At the DD-r2SCANH level, CsInZnF6 (P312) shows a computed smallest direct gap of 10.44 eV.
According to PBEsol, ordered Zr0.5Ti0.5PtSi (P-4m2) (under biaxial strain of -1.5% in the (001) plane) has a computed smallest direct gap of 1.070 eV.
According to HSE06, titanite-type CaGe2O5 (C2/c) (under biaxial strain of -2.4% in the (100) plane) has a computed smallest direct gap of 5.121 eV.
At the SCAN0 level, YScAlN3 (P3m1) (+1.6% [1-100] uniaxial strain) shows a computed smallest direct gap of 3.637 eV.